Computed values

Calculations on RbAlP2O7 in P-1, triclinic with r²SCAN yield a hull distance of 0.0 meV per atom, a cohesive energy per atom of 5.53 eV atom⁻¹ and a theoretical density of 3.38 g/cm³.
Calculations on K4ZnO3 in P-1, triclinic with r²SCAN yield a hull distance of 0.0 meV per atom, a cohesive energy per atom of 3.06 eV atom⁻¹ and a theoretical density of 2.93 g/cm³.
With r²SCAN+rVV10, we obtain for C6H6CoNO3P in P-1, triclinic a hull distance of 157 meV per atom, a cohesive energy per atom of 5.11 eV atom⁻¹ and a theoretical density of 2.17 g/cm³.
With r²SCAN+rVV10, we obtain for RbSrHgBi in F-43m a hull distance of 37 meV per atom, a cohesive energy per atom of 2.17 eV atom⁻¹, a theoretical density of 6.84 g/cm³ and a ΔEf with SOC of -0.653 eV atom⁻¹.
Calculations on cadmium selenide in P63/m, hexagonal with r²SCAN+rVV10 yield a hull distance of 130 meV per atom, a cohesive energy per atom of 2.61 eV atom⁻¹ and a theoretical density of 4.57 g/cm³. Experiment gives CdSe (P63mc) a cohesive energy of 108.8 kcal/mol and a density of 5.66 g/cm³.
Calculations on Ca2AgPuO6 in C2/m, monoclinic with r²SCAN yield a hull distance of 58 meV per atom, a cohesive energy per atom of 5.19 eV atom⁻¹, a theoretical density of 6.04 g/cm³ and a ΔEf with SOC of -2.519 eV atom⁻¹.
With r²SCAN+rVV10, we obtain for C13H15NO6 in P-1, triclinic a hull distance of 164 meV per atom, a cohesive energy per atom of 4.92 eV atom⁻¹ and a theoretical density of 1.47 g/cm³.
Calculations on CsNpSiS4 in P-1, triclinic with r²SCAN+rVV10 yield a hull distance of 0.0 meV per atom, a cohesive energy per atom of 4.83 eV atom⁻¹, a theoretical density of 4.60 g/cm³ and a ΔEf with SOC of -1.540 eV atom⁻¹.
With r²SCAN+U, we obtain for Mn2Si2O7 in Cmcm a hull distance of 92 meV per atom and a theoretical density of 3.47 g/cm³.
With r²SCAN, we obtain for LaSe2F in P-1 a hull distance of 67 meV per atom, a cohesive energy per atom of 4.92 eV atom⁻¹ and a theoretical density of 5.48 g/cm³.
With r²SCAN+U, we obtain for Ba2Cu3AmO6 in P4/mmm, tetragonal a hull distance of 35 meV per atom, a theoretical density of 7.43 g/cm³ and a ΔEf with SOC of -2.091 eV atom⁻¹.
With r²SCAN+rVV10, we obtain for Zr3Br4Cl2 in P3m1, trigonal a hull distance of 15 meV per atom, a cohesive energy per atom of 4.62 eV atom⁻¹ and a theoretical density of 5.04 g/cm³.
Calculations on potassium copper trifluoride in P4/mbm, tetragonal with r²SCAN yield a hull distance of 0.0 meV per atom, a cohesive energy per atom of 3.87 eV atom⁻¹ and a theoretical density of 4.00 g/cm³.
Calculations on Cs3KOBr2 in Immm, orthorhombic with r²SCAN+rVV10 yield a hull distance of 40 meV per atom, a cohesive energy per atom of 2.96 eV atom⁻¹ and a theoretical density of 3.81 g/cm³.
With r²SCAN, we obtain for Li9NS3 in Pm-3m, cubic a hull distance of 6 meV per atom, a cohesive energy per atom of 3.32 eV atom⁻¹ and a theoretical density of 1.74 g/cm³.
Calculations on NaSrMg2F7 in Imma, orthorhombic with r²SCAN yield a hull distance of 17 meV per atom, a cohesive energy per atom of 4.91 eV atom⁻¹ and a theoretical density of 3.44 g/cm³.